Calculated properties

Li2BiSbSe4 [P2/m, no. 10] was studied in HSE06 hybrid DFT (remark: without LO-TO splitting), where its highest phonon wavenumber at q = 0 (without LO–TO splitting) equals 235 cm⁻¹. Within r2SCAN+rVV10, Au2PoS [Cm, no. 8] is found to have an imaginary part of the dielectric constant due to interband transitions at 0.5 eV of 0.00, an imaginary part of the dielectric constant due to interband transitions at 0.75 eV of 0.01, an imaginary part of the dielectric constant due to interband transitions at 1 eV of 4.3, an imaginary part of the dielectric constant due to interband transitions at 1.25 eV of 20, an imaginary part of the dielectric constant due to interband transitions at 1.5 eV of 24 and an imaginary part of the dielectric constant due to interband transitions at 2 eV of 19. Ca3MgSnTe5 [P3m1] was studied in G₀W₀@r2SCAN (with r2SCAN's spin-orbit coupling added), where its computed G0W0+SOC direct band gap equals 1.55 eV and its computed minimum direct gap minus fundamental gap from G0W0 with spin-orbit coupling equals 0.00 eV. Within r2SCAN meta-GGA, Ca3Y [Cmmm, no. 65] (at p = 2 GPa) is found to have a lattice parameter along the a axis of 4.049 Å, a b of 5.920 Å, a unit-cell parameter c of 12.20 Å, a crystal density of 2.375 g cm⁻³, a mean nearest-neighbour distance of 3.576 Å and a shortest bond length from Ca to its first coordination sphere of 3.572 Å. Within r2SCAN meta-GGA, Mg6GaSn2 [Immm] is found to have an imaginary part of the dielectric constant due to interband transitions at 0.5 eV of 20, an imaginary part of the dielectric constant due to interband transitions at 0.75 eV of 6.7, an imaginary part of the dielectric constant due to interband transitions at 1 eV of 2.7, an imaginary part of the dielectric constant due to interband transitions at 1.25 eV of 1.5, an imaginary part of the dielectric constant due to interband transitions at 1.5 eV of 1.2 and an imaginary part of the dielectric constant due to interband transitions at 2 eV of 4.5. CsPbTaO4 [P2_1/m, no. 11] was studied in HSE06 hybrid DFT, where its computed direct gap E_g^dir equals 4.36 eV, its computed E_g^SOC equals 4.10 eV and its computed min. direct gap (incl. SOC) equals 4.22 eV. Within r2SCAN+rVV10, a P3_121 GaAsO4(01-12)/P3_121 GeO2(10-11) stack is found to have a minimum interfacial distance of 1.78 Å. Zr4ON3 [Cmmm, no. 65] was studied in r2SCAN meta-GGA, where its principal component of the electric field gradient at the oxygen site equals 0.42 ×10²¹ V/m², its O quadrupolar asymmetry parameter η_Q equals 0.04, its absolute value of eQV_zz/h at the oxygen nucleus equals 0.260 MHz and its max. NQR freq. (O) equals 0.078 MHz.